First-principles data

| Formula | Space group | Theory | Isotropic shear modulus μ (Hill approximation) [GPa] | E_Hill [GPa] | Frequency of the highest optical mode at Γ in the computed cell [cm⁻¹] | Mixing enthalpy with respect to R-3m La2GeI2 and R-3m Y2GeI2 [meV atom⁻¹] | Hill-averaged Poisson ratio |
|---|---|---|---|---|---|---|---|
| monoclinic LaYGeI2 | P2/m | PET-OMAD-S+D3(BJ) (machine-learned potential) | 13.97 | 36.37 | 193.9 | 10.24 | 0.302 |